ZrNb2Si2C5 (space group P3m1, No. 156) | r²SCAN | calculated band gap 0.00 eV
TiNi2Ga (space group P4/mmm, No. 123) | vdW-DF-C09 | calculated band gap 0.00 eV
Be2Br3I (space group Cm) | HSE06+D3 | calculated band gap 6.12 eV
K4PoSe (space group P4/mmm, No. 123) | HSE | calculated band gap 2.38 eV
Sc6Fe2Al (space group Immm) | r²SCAN | calculated band gap 0.00 eV
Na2SrU2O7 (space group I4/mmm) | HSE | calculated band gap 3.81 eV
Sc2ZrAl (space group I4/mmm, No. 139) | r²SCAN | calculated band gap 0.00 eV
Rb2VI4Cl2 (space group C2/m, No. 12) | r2SCAN+U+rVV10 | calculated band gap 0.31 eV